Calculated properties

[PBEsol+D3] InAl3PSb3 (Pmm2, No. 25), neutral antimony monovacancy (site 3 of 3), relative to the pure elements, supercell of 32 atoms (remark: doubtful: it includes the strain energy of another functional's geometry): energy of formation = 3.56 eV
[DFT (r2SCAN)] Mn2Co2Ir2GaAl (P-4m2, No. 115): plasma energy = 3.66 eV, Fermi-surface rms average of vF = 4.79 ×10⁵ m/s, ρ0λ product = 18.1 ×10⁻¹⁶ Ω m², lowest free-carrier plasma energy = 3.48 eV, maximum Drude plasma frequency = 3.74 eV, resistivity–mean free path product along the best axis = 17.4 ×10⁻¹⁶ Ω m²
[r2SCAN+D3(BJ)-ATM] ZnCdGa4O8 (C2/m, No. 12), +1.2% shear deformation between [001] and [010]: strain energy per atom = 0.265 meV atom⁻¹, shear stress = 0.659 GPa
[DFT (r2SCAN)] T2-MgAl2C2: bulk modulus divided by modulus of rigidity = 1.43, longitudinal wave speed cL = 9.66 km s⁻¹, transverse elastic wave velocity vt = 5.81 km s⁻¹, average sound velocity = 6.43 km s⁻¹, Debye temp. = 851 K, κ_min = 2.3 W/(m K)
[hybrid DFT (HSE06)] V2MoSi2 (P4/mbm) (remark: doubtful: it includes the strain energy of another functional's geometry): ΔHf = -0.51 eV per atom
[DFT (r2SCAN)] UGa3 (Pm-3m, No. 221): unscreened Drude ħω_p = 5.23 eV, lowest plasmon frequency = 14.63 eV, solar absorptivity of the opaque material = 38 %, daylight transmission at 10 nm thickness = 14 %, avg. Im ε_inter for λ from 800 to 2500 nm = 30
[r2SCAN with HSE06 band edges] Cu2B2SeS3 (C2), S vacancy, site 4c at 0.25 0.77 0.31 (remark: further charges may be stable): no. of unpaired e⁻ (charge +2) = 0.00, no. of unpaired e⁻ (charge 0) = 0.00, no. of unpaired e⁻ (charge -1) = 1, no. of unpaired e⁻ (charge -2) = 0.00
[hybrid DFT (HSE06)] GaAl2P2Sb (Cm), neutral P-on-Sb antisite, 54-atom cell, from the pure elements (remark: doubtful: it includes the strain energy of another functional's geometry): energy of formation = -0.76 eV